Task: estimate the r²SCAN+rVV10 result for Tl5SeBr2F in Cmc21, No. 36.
Answer: cell volume (Z = 4) 1068 Å³ and volume per atom 29.68 Å³

Q: What does DFT (r2SCAN) give for LiBiMo2O8 in I-4m2?
A: The cell volume is 353.0 Å³ and the number of formula units Z is 2.

Q: What does DFT-PBEsol give for Sr2Cu3O4Br2 in I4/mmm, No. 139?
A: The cell volume (22 atoms) is 396.7 Å³.

Task: estimate the DFT-PBEsol result for AlB2-type VB2 in P6/mmm.
Answer: cell volume 22.99 Å³ and number of formula units Z 1

Q: What does DFT (r2SCAN) give for ZrTi2Ge in Cmcm, No. 63?
A: The cell volume (16 atoms) is 288.8 Å³.

Q: What does DFT-PBEsol give for ordered Ge0.25Si0.75O2 in P-4, No. 81?
A: The cell volume is 182.4 Å³ and the number of atoms in the cell is 12.

Q: What does PET-OMat-S (machine-learned potential) give for Au3Ga in Pnma, No. 62?
A: The cell volume is 293.3 Å³, the number of formula units Z is 4 and the volume per atom is 18.33 Å³.

Q: What does SevenNet-0 (machine-learned potential) give for Sn4SSe2Te in Pmmm, No. 47?
A: The cell volume is 226.0 Å³ and the number of formula units Z is 1.

Task: estimate the DFT (r2SCAN) result for CaCdF4 in P4/mmm, No. 123.
Answer: cell volume 79.38 Å³ and number of formula units Z 1

Task: estimate the DFT (r2SCAN) result for Zr6PtCd in Pm-3, No. 200.
Answer: cell volume (8 atoms) 168.7 Å³

Q: What does DFT-PBE give for trigonal PtBi2 in P31m, No. 157?
A: The cell volume is 243.9 Å³ and the number of atoms in the cell is 9.

Task: estimate the DFT (r2SCAN) result for Y2ScInN4 in P4/mmm, No. 123.
Answer: cell volume 107.9 Å³, number of formula units Z 1 and volume per atom 13.49 Å³

Q: What does DFT (LDA) give for C2HgN2Te2 in C2/m, No. 12?
A: The cell volume is 308.4 Å³ and the number of atoms in the cell is 14.

Q: What does PET-MAD-S 1.6 (machine-learned potential) give for RhCuAl4 in I422, No. 97?
A: The cell volume (12 atoms) is 180.7 Å³.

Task: estimate the PBEsol+D3(BJ) result for Al4PAs2Sb in Amm2, No. 38.
Answer: cell volume (16 atoms) 375.4 Å³ and volume per atom 23.46 Å³

Task: estimate the DFT (r2SCAN) result for Y2Sc3Ni2 in C2/m.
Answer: cell volume (14 atoms) 310.5 Å³